DFT results

Within rev-vdW-DF2, AsCl5 [Pmmn] is found to have a unit cell volume (12 atoms) of 334.6 Å³.

Within HSE06+D3, ordered Hg$_{0.5}$Cd$_{0.5}$Te [Pna2$_{1}$] is found to have a unit cell volume of 535.8 Å³ and a number of atoms in the cell of 16.